{"compound": "IrPd intermetallic", "space_group": "I41/amd, tetragonal", "method": "PBEsol", "lowest ω_opt(Γ) (< 0 if imaginary) [cm⁻¹]": 140.0}
{"compound": "a-SiO2/largely crystalline HfO2 with a dipole layer of mixed oxide, 75% Ta plus 25% Ce", "method": "r2SCAN with HSE06's opening", "remark": "a learned potential made the glass", "calculated slab energy gap (Ec − Ev) [eV]": 2.810}
{"compound": "Hf7NbP16O56", "space_group": "P1, triclinic", "method": "r2SCAN", "remark": "the magnetic order is undecided", "largest site-resolved magnetic moment [μB]": 0.49, "volume magnetization μ0M [T]": 0.01, "energy by which FM order is favored over the best competing order [meV per magnetic atom]": 0.0}
{"compound": "fcc gold(111) grown on orthorhombic lead(II) oxide (100)", "method": "r2SCAN+rVV10", "minimum distance across the interface d_min [angstrom]": 2.91, "interface dipole [eV]": 1.33}
{"compound": "BaHgSn intermetallic", "space_group": "P63/mmc, hexagonal", "method": "PBEsol", "elastic shear modulus [GPa]": 23, "E [GPa]": 57}
{"compound": "Ag8SeTe3", "space_group": "P1, triclinic", "system": "Br-on-Te substitution (site 1 of 3), on 1 of 6 sublattice sites", "method": "PBEsol", "calculated energy gap between occupied and unoccupied states [eV]": 0.000}
{"compound": "LiAsSe2", "space_group": "Cc, monoclinic", "system": "Ge-on-As substitution", "method": "HSE06", "E(+1/0) - E_VBM [eV]": 0.48, "E_CBM - E(+1/0) [eV]": 0.80, "E(0/-1) - E_VBM [eV]": 0.65, "E_CBM - E(0/-1) [eV]": 0.63}
{"compound": "SrO2H2", "space_group": "Pnma, orthorhombic", "method": "r2SCAN", "shortest O–H distance [angstrom]": 0.96, "shortest Sr–O distance [angstrom]": 2.52}
{"compound": "RbSm3F10 (rubidium samarium fluoride)", "space_group": "Fm-3m, cubic", "method": "r2SCAN", "Fröhlich polaron constant α of conduction electrons": 5.62, "hole Fröhlich coupling constant": 16.2, "average LO phonon energy [meV]": 45}
{"compound": "LaInTe2", "space_group": "Amm2", "system": "electrons", "method": "r2SCAN with spin–orbit coupling", "remark": "The undoped crystal's own electrons and holes change the coefficient by 10 μV/K or more up to 10¹⁹ per cm³ at 600 K and up to 10¹⁹ at 900 K, and the second set's often at heavier doping and lower temperature too. Those values hang on the gap, and on giving electrons and holes the same relaxation time. r2SCAN usually makes a gap too narrow. HSE06 gives these bands a gap of 0.41 eV", "thermoelectric power (TEP) at 600 K with doping of 1e+18 per cubic centimetre [μV K⁻¹]": -160, "thermoelectric power (TEP) at 600 K with doping of 1e+19 per cubic centimetre [μV K⁻¹]": -290, "thermoelectric power (TEP) at 600 K with doping of 1e+20 per cubic centimetre [μV K⁻¹]": -151, "thermoelectric power (TEP) at 600 K with doping of 1e+21 per cubic centimetre [μV K⁻¹]": -66}
{"compound": "tetragonal VLaO4", "system": "P = 1.5 GPa", "method": "DD-r2SCANH+SOC", "calculated direct band gap [eV]": 5.708}
{"compound": "Ti2AlO (titanium aluminum oxide)", "space_group": "P63/mmc, hexagonal", "method": "r2SCAN", "remark": "metallic, and in good metals electrons carry most of the heat", "κel at 300 K from the Wiedemann–Franz relation [W m⁻¹ K⁻¹]": 13, "B/G": 1.55, "longitudinal sound velocity vL [km/s]": 8.33, "transverse sound velocity [km/s]": 4.91, "mean acoustic wave velocity [km/s]": 5.44, "Debye temperature (ΘD) [K]": 692, "glass limit of κ_lat [W m⁻¹ K⁻¹]": 1.8}
{"compound": "Ba2CuMoO6 (barium copper molybdenum oxide)", "space_group": "Cmc21, orthorhombic", "method": "r2SCAN+U", "bulk elastic modulus [GPa]": 115}
{"compound": "Co2La2Ge2C", "space_group": "C2/m, monoclinic", "method": "r2SCAN", "ρλ along the worst axis [×10⁻¹⁶ Ω m²]": 43.9}
{"compound": "Ca3Au2Sn", "space_group": "P4/mmm", "method": "r2SCAN", "N(EF) [per eV per atom]": 0.44}
{"compound": "Pd6Cu5In intermetallic", "space_group": "Cmmm, orthorhombic", "method": "r2SCAN", "elastic shear modulus [GPa]": 52.3, "E [GPa]": 142, "Poisson ratio": 0.36, "mass per unit volume [g/cc]": 10.7, "bulk modulus B [GPa]": 167, "AU": 3.5}